Formula	Method	Unit-cell volume (Z = 8) [Å³]
spinel ZnCr$_{2}$Se$_{4}$	optB86b-vdW	1163